formula	space group	method	remark	result
MgCrPd14	P4/mmm	DFT-r2SCAN	-	ρλ product along the least favorable axis 9.63 ×10⁻¹⁶ Ω m²; transport spin polarisation 4 %
LaRh	Cmcm	DFT-r2SCAN	metallic, and in good metals electrons carry most of the heat	electronic contribution to the thermal conductivity at 300 K (Wiedemann–Franz law) 25 W/m·K; bulk modulus divided by modulus of rigidity 4.11; speed of longitudinal sound waves 3.52 km s⁻¹; shear sound velocity 1.51 km s⁻¹; mean sound speed 1.71 km s⁻¹; Debye temperature (ΘD) 177 K; κL,min 0.44 W/m·K
La3NiAg	C2/m	DFT-r2SCAN	-	abs. cross section per particle volume (small sphere in water, 400–700 nm) 19 μm²/μm³; abs. cross section per particle volume (small sphere in water, 700–1350 nm) 4.9 μm²/μm³
Bi2Sb2Te3Se3	R3m	r²SCAN+rVV10	-	electron effective mass for density of states calculations 0.21 m₀; conduction-band effective DOS at 300 K 2.4e+18 cm⁻³; gap to the next-higher conduction band 0.42 eV; effective hole mass 0.37 m₀; hole DOS effective mass 0.39 m₀; NV (300 K) 6e+18 cm⁻³